Calculated properties

At the HISS level, LiC2O2 (space group C2/m) (+2% biaxial strain in the (010) plane, other dimensions held) shows a lowest Γ-point phonon frequency excluding acoustic modes (imaginary reported as negative) of 97.72 cm⁻¹.